Q: What does r2SCAN+U give for Sr2TiTaO6 (space group P4/mmm)?
A: The mean atoms-in-molecules (AIM) charge on Sr is 1.63 e, the mean atoms-in-molecules (AIM) charge on Ti is 2.17 e, the mean atoms-in-molecules (AIM) charge on Ta is 2.87 e and the mean atoms-in-molecules (AIM) charge on O is -1.38 e.

Task: estimate the r2SCAN + spin-orbit coupling result for Na$_3$CaB$_5$O$_{10}$ (space group P$\bar{1}$).
Answer: r²SCAN bandgap including SOC 5.08 eV

Q: What does r2SCAN shifted to the HSE06 gap give for KScS2 (space group R-3m)?
A: The photon energy hν at the 1 per micron onset of direct absorption is 3.71 eV, the calculated E$_{onset}$ − E$_g$ is 0.89 eV, the photon energy hν at the 10 per micron onset of direct absorption is 3.80 eV, the direct absorption coefficient at 589 nm is 0.00 per μm and the ideal PCE at 0.5 μm absorber thickness (direct transitions only) is 0.4 %.

Task: estimate the HSE result for the (100) surface of GeSe2 (space group Fdd2) (ending in half a plane of Ge over Se, from the bulk band edges).
Answer: surface electron affinity χ 4.08 eV

Q: What does DD-RSH-CAM give for an O-site vacancy (VO) in hexagonal La$_2$O$_3$ (space group P$\bar{3}$m1) (2d site at (1/3, 2/3, 0.65)) (remark: further charges may be stable)?
A: The luminescence band width at 300 K for capture of a hole by the defect with charge +1 is 0.65 eV.

Task: estimate the GGA-PBEsol result for Cs$_2$ZnGe$_3$Se$_8$ (space group P2$_1$2$_1$2$_1$).
Answer: calculated band gap 1.28 eV
Experimentally, it has a band gap of 2.31 eV (orthorhombic).

Task: estimate the r2SCAN+U and HSE06 result for Ba$_2$Ni(PO$_4$)$_2$ (space group P2$_1$/c).
Answer: frequency of the strongest IR mode 999 cm^-1, IR intensity of the most intense mode 1561 km/mol, sum of infrared (IR) band intensities 7952 km/mol and frequency of the highest polar LO mode 1169 cm^-1

Q: What does vdW-DF3-opt2 give for Ba$_4$Ru$_3$O$_{10}$ (space group Cmce)?
A: The atomic volume is 14.6 Å^3/atom.

Task: estimate the r2SCAN + spin-orbit coupling result for TlTiWO$_5$F (space group Ima2).
Answer: hole-band spin splitting 12 meV, energy separation of the spin-split conduction bands 87 meV and conduction-band spin-splitting coefficient α 0.27 eV Å

Task: estimate the r²SCAN result for SrAg$_2$ZnF$_8$ (space group P$\bar{1}$).
Answer: Zn–F nearest-neighbor distance 2.00 Å, Ag–F nearest-neighbor distance 2.08 Å and Sr–F nearest-neighbor distance 2.42 Å

Task: estimate the r2SCAN+rVV10 result for tetragonal InGaP$_2$(001) [zincblende (100)] on a cubic MnSe(100) substrate.
Answer: work of separation (WoS) 1.01 J/m², shortest interfacial contact distance 2.63 Å and interface dipole (ID) 0.328 eV

Task: estimate the strained cells' stresses (r2SCAN+rVV10) result for ReTeS (space group F$\bar{4}$3m) (temperature: 600, bands: hse06, carriers: holes, doping: 19).
Answer: P-wave modulus M as provided to AMSET 154 GPa

Q: What does r²SCAN give for Hf$_5$CoRu$_4$ (space group P4/mmm)?
A: The Co local moment is 1.53 μ_B.

Task: estimate the r2SCAN+rVV10 result for Y$_4$AgTe$_2$Se (space group P2/m).
Answer: principal component of the electric field gradient at the silver site -9.47 ×10²¹ V/m², EFG asymmetry parameter η at the Ag site 0.58, principal component of the electric field gradient at the selenium site -1.88 ×10²¹ V/m² and EFG asymmetry parameter η at the Se site 0.57

Task: estimate the r2SCAN+U result for BiNiV2O8 (space group P-3m1).
Answer: density of states effective mass for electrons 4.1 m_0, effective DOS N$_c$ (T = 300 K) 2.1e+20 cm^-3, energy offset of the next same-spin conduction band 2.57 eV, separation between the spin-up and spin-down conduction band minima 2.68 eV, hole effective mass m$_h$* 4.4 m_0 and effective hole mass for density of states calculations 5.1 m_0

Q: What does HSE give for MgZrF$_6$ (space group P4/mmm) ((001)-plane biaxial strain: +2.4%)?
A: The a-axis lattice constant is 4.164 Å, the length of lattice vector c is 8.076 Å, the D$_{calc}$ is 2.721 g/cm^3, the average nearest-neighbor distance ⟨d$_{NN}$⟩ is 2.017 Å and the minimum first-shell coordination distance d$_{min}$ of Mg is 2.082 Å.

Q: What does GGA-PBEsol give for the (001) surface of CsHg2InSe4 (space group I222) (13.8 Å film)?
A: The calculated band gap is 1.61 eV.

Task: estimate the r²SCAN result for MnGe$_3$O$_8$ (space group Cmmm) (temperature: 300).
Answer: 4-phonon to total scattering rate ratio for heat-carrying modes (phonon BTE, r2SCAN, 300 K) 2.5 % and Λ$_{50}$ at 300 K (phonon BTE, r2SCAN) 74.3 nm

Task: estimate the r²SCAN result for tetragonal ZrOS (space group P4/nmm) (T = 300 K).
Answer: frequency ω at which the normalized cumulative κ$_L$ reaches 50% 124 cm^-1 and frequency ω at which the normalized cumulative κ$_L$ reaches 90% 415 cm^-1

Q: What does HSE give for a pair made of Na at the Ca position and Y at the Ca position (NaCa–YCa) in alpha-CaF$_2$ (remark: the host may rearrange around Na_Ca–Y_Ca(-2))?
A: The total magnetic moment in charge state -2 is 0 μ_B.

Q: What does r²SCAN give for Ti2Zn2In (space group Cmmm)?
A: The hyperbolic bandwidth is 0.00 eV and the mean ε2 over 800–2500 nm (interband only, no Drude term) is 40.

Task: estimate the r²SCAN result for Y$_2$CuSn$_6$ (space group Cmmm).
Answer: Re(ε) at 633 nm -7.9 and imaginary part of the relative permittivity at 633 nm 25

Q: What does r2SCAN+rVV10 give for orthorhombic BaSi$_2$O$_5$(100) on a hexagonal WSe$_2$(0001) substrate?
A: The work of separation (WoS) is 0.27 J/m², the shortest interfacial contact distance is 3.47 Å and the interface dipole (ID) is -0.20 eV.

Q: What does MACE-MPA-0 (machine-learned potential) give for Ce3Ni2O6 (space group I4/mmm)?
A: The atomic volume is 13.3 Å^3/atom.

Task: estimate the r²SCAN result for Ce$_8$C$_3$O$_4$N (space group R$\bar{3}$m).
Answer: magnetic moment 0.00 μ_B/atom

Q: What does BLYP give for Cu at the Cd position (CuCd) in Mg$_3$CdSe$_4$ (space group P$\bar{4}$3m) (1 in every 8 substituted)?
A: The net spin magnetization integrated over the cell is 1 μ_B and the maximum local spin moment is 0.326 μ_B.

Q: What does r2SCAN+U and HSE06 give for NiMnO$_2$(OH) (space group Cmc2$_1$)?
A: The frequency of the strongest IR mode is 2911 cm^-1, the IR intensity of the most intense mode is 3272 km/mol, the sum of infrared (IR) band intensities is 6197 km/mol and the frequency of the highest polar LO mode is 3030 cm^-1.

Q: What does GW (G0W0@HSE06) give for Ag2HgSe2SnTe2 (space group C2, no. 5)?
A: The QP weight at the VBM is 0.72 and the Z$_{CBM}$ is 0.74.

Q: What does GW (G0W0@r2SCAN) give for Na3OF (space group Pnma)?
A: The calculated band gap is 4.71 eV.

Task: estimate the r2SCAN+U result for Ba2AlMoO6 (space group C2/m).
Answer: T$_N$ 8.4 K, magnetic transition temperature (MFA) 19 K and paramagnetic Curie temperature θ$_p$ -15 K

Task: estimate the r2SCAN+DMFT at 600 K with a fixed double counting, paramagnetic result for FePd$_2$Al$_3$ (space group P$\bar{3}$m1) (double counting: fixed, bands: r2scan, kelvin: 600).
Answer: E$_g$ (DMFT, paramagnetic) 0.0 eV, DMFT long-time local moment along one axis in the paramagnetic state, maximum over sites 0.74 μ_B and largest instantaneous local magnetic moment along one axis from DMFT 1.69 μ_B

Task: estimate the r²SCAN result for V7Ga (space group I4/mmm).
Answer: principal component of the electric field gradient at the gallium site 1.47 ×10²¹ V/m², EFG asymmetry parameter η at the Ga site 0.00, abs(C$_Q$) for Ga 6.07 MHz and highest nuclear quadrupole resonance frequency of gallium 3.03 MHz